Computed values

| Crystal | Space group | Case | Theory | Result |
|---|---|---|---|---|
| I1 Li3 Ni3 O8 | R-3m | - | r2SCAN+U | energy above hull (E_hull) 55 meV per atom; density 4.94 g/cm³; SOC-corrected formation energy -1.337 eV per atom |
| ordered LiBa0.5Sr0.25Ca0.25P | C2/m | uniaxial strain ∥ [100]: -1.5% | PET-OMat-S (machine-learned potential) | energy difference ΔE with respect to the unstrained lattice 0.847 meV per atom; σ_uniaxial (tensile > 0) -0.774 GPa |